Simulation summary

Q: What does EAM (force field) give for the Ni-Zr-Ti compound Ni4ZrTi3 [I4/mmm] (remark: doubtful)?
A: The shear modulus (Hill average) is 46.49 GPa, the Young's modulus (Hill average) is 125.0 GPa, the highest zone-centre vibration of the computed cell is 301.9 cm⁻¹, the Poisson's ratio (Hill average) is 0.344, the longitudinal speed of sound in a polycrystal is 5.377 km/s and the transverse speed of sound in a polycrystal is 2.623 km/s.

Q: What does SevenNet-0 (machine-learned potential) give for Mg5S4Te [I-4]?
A: The shear modulus (Hill average) is 17.67 GPa, the Young's modulus (Hill average) is 47.05 GPa, the elastic constant C11 is 65.56 GPa, the elastic constant C12 is 34.17 GPa, the elastic constant C13 is 39.57 GPa and the elastic constant C33 is 61.23 GPa.

Task: estimate the SevenNet-0 (machine-learned potential) result for MgZnSn2Sb4 (magnesium zinc tin antimonide) [I-4] (superlattice with a 1 + 1 repeat).
Answer: shear modulus (Hill average) 9.60 GPa, Young's modulus (Hill average) 26.73 GPa, highest zone-centre vibration of the computed cell 248.5 cm⁻¹, Poisson's ratio (Hill average) 0.392, longitudinal speed of sound in a polycrystal 3.312 km/s and transverse speed of sound in a polycrystal 1.395 km/s

Q: What does MACE-MPA-0 (machine-learned potential) give for PbBe3TeSSe2 [Cm]?
A: The shear modulus (Hill average) is 15.25 GPa, the Young's modulus (Hill average) is 41.85 GPa, the Poisson's ratio (Hill average) is 0.372, the longitudinal speed of sound in a polycrystal is 3.806 km/s, the transverse speed of sound in a polycrystal is 1.719 km/s and the elastic Debye temperature is 205.4 K.

Q: What does PET-OMat-S (machine-learned potential) give for Ti3Hf3CN2 [P31m] (remark: doubtful: the cell is unstable against strain in DFT)?
A: The shear modulus (Hill average) is 68.08 GPa, the Young's modulus (Hill average) is 177.5 GPa, the elastic constant C11 is 315.0 GPa, the elastic constant C12 is 69.90 GPa, the elastic constant C13 is 69.75 GPa and the elastic constant C33 is 305.0 GPa.

Q: What does MACE-MPA-0 (machine-learned potential) give for the Mn-Fe compound Mn5Fe3 [Cmmm]?
A: The shear modulus (Hill average) is 92.24 GPa, the Young's modulus (Hill average) is 231.2 GPa, the Poisson's ratio (Hill average) is 0.253, the longitudinal speed of sound in a polycrystal is 5.733 km/s, the transverse speed of sound in a polycrystal is 3.295 km/s and the elastic Debye temperature is 492.8 K.

Q: What does DFT-PBEsol give for In6As5Sb [Pmm2]?
A: The shear modulus (Hill average) is 24.98 GPa, the Young's modulus (Hill average) is 64.76 GPa, the Poisson's ratio (Hill average) is 0.296, the Vickers hardness (empirical estimate) is 3.771 GPa, the longitudinal speed of sound in a polycrystal is 3.921 km/s and the transverse speed of sound in a polycrystal is 2.109 km/s.

Task: estimate the PET-OMAD-S (machine-learned potential) result for Ca2Pt3Rh [R-3m].
Answer: shear modulus (Hill average) 68.76 GPa, Young's modulus (Hill average) 177.4 GPa, elastic constant C11 245.7 GPa, elastic constant C12 98.79 GPa, elastic constant C13 83.21 GPa and elastic constant C33 246.8 GPa

Q: What does PET-OMAD-S (machine-learned potential) give for AlGa3P3N [Amm2]?
A: The shear modulus (Hill average) is 51.27 GPa, the Young's modulus (Hill average) is 130.2 GPa, the Poisson's ratio (Hill average) is 0.269, the Vickers hardness (empirical estimate) is 7.742 GPa, the longitudinal speed of sound in a polycrystal is 6.315 km/s and the transverse speed of sound in a polycrystal is 3.549 km/s.

Q: What does PET-MAD-S 1.6 (machine-learned potential) give for the Pd-Cu-Pb compound Pd4Cu3Pb [I4/mmm]?
A: The shear modulus (Hill average) is 43.73 GPa, the Young's modulus (Hill average) is 118.3 GPa, the elastic constant C11 is 188.5 GPa, the elastic constant C12 is 90.15 GPa, the elastic constant C13 is 123.3 GPa and the elastic constant C33 is 159.9 GPa.

Q: What does PET-OMAD-S (machine-learned potential) give for the Au-Ag-Li-Cd compound Au4Ag2LiCd2 [Cm]?
A: The shear modulus (Hill average) is 30.72 GPa, the Young's modulus (Hill average) is 84.22 GPa, the highest zone-centre vibration of the computed cell is 319.4 cm⁻¹, the energy of mixing from Au4Ag2Li3 and Au4Ag2Cd3 in the C2/m structure is -13.45 meV/atom, the Poisson's ratio (Hill average) is 0.371 and the longitudinal speed of sound in a polycrystal is 3.341 km/s.

Task: estimate the PET-OMAD-S (machine-learned potential) result for the Ta-W-Mo-Cu compound Ta4WMoCu2 [Amm2].
Answer: shear modulus (Hill average) 75.48 GPa, Young's modulus (Hill average) 201.6 GPa, Poisson's ratio (Hill average) 0.335, longitudinal speed of sound in a polycrystal 4.505 km/s, transverse speed of sound in a polycrystal 2.242 km/s and elastic Debye temperature 299.6 K